With AMSET without the carriers' screening of phonons (r²SCAN's bands fitted to HSE06's, with spin-orbit coupling), we obtain for ordered Cd0.25Zn0.75Sb2 [C2] (temperature: 900, bands: hse06, carriers: electrons, doping: 19) an electron POP scattering rate at 900 K (undoped crystal) of 25.6 per ps and an n-type Seebeck coefficient S (10¹⁹ cm⁻³, 900 K, AMSET) of -482 uV/K.